First-principles data

Formula & Space group & Theory & Result \\
\hline
Pt3Hf10B17 & P-3m1 & DFT (r2SCAN) & conventional cell volume 666.0 Å³; number of formula units Z 2; volume per atom 11.10 Å³ \\
Sn3Ge3N8 & R3 & DFT (PBEsol) & unit cell volume (hexagonal axes) 547.2 Å³; number of formula units Z 3; volume per atom 13.03 Å³ \\
stannite-type ZnCu2SiTe4 & - & DFT (r2SCAN) & unit cell volume (Z = 2) 425.1 Å³ \\
AlAgSe2 & R-3m & DFT-LDA & unit-cell volume (hexagonal axes, Z = 3) 228.0 Å³ \\
HfSc2CdO6 & P-6m2 & mBEEF & volume of the unit cell (Z = 1) 135.4 Å³; volume per atom 13.54 Å³ \\
MgSiO3 & Cm & DFT (PBEsol) & conventional cell volume (Z = 4) 198.1 Å³ \\
Ag3CuBr4 & P-43m & r²SCAN+D4 & unit cell volume (8 atoms) 222.5 Å³ \\
CsCl-type LiCl & - & r²SCAN+D4 & cell volume 34.13 Å³; number of formula units Z 1 \\
chalcopyrite CdGeAs2 & - & MACE-MPA-0 (machine-learned potential) & unit cell volume 421.3 Å³; number of formula units Z 4 \\
D8₈ Mn5Si3 & - & vdW-DF2 & cell volume 208.5 Å³; number of formula units Z 2 \\
CuB24N24 & P-31m & r²SCAN+D4 & unit cell volume 431.7 Å³; number of formula units Z 1 \\
SnGeC4 & Cm & AM05 & unit cell volume 144.7 Å³; number of formula units Z 2 \\
W3Si2 & P4/mbm & hybrid DFT (HSE06) & unit cell volume 141.9 Å³; number of atoms in the cell 10 \\
Sn2AlBa2F11 & P3_2 & DFT (r2SCAN) & conventional cell volume 774.2 Å³; number of formula units Z 3 \\
Nb8Si & I4/mmm & DFT (PBEsol) & volume of the conventional unit cell (18 atoms) 306.3 Å³ \\
MnNi2 & I4/mmm & PET-OMat-S (machine-learned potential) & unit cell volume 70.00 Å³; number of atoms in the cell 6 \\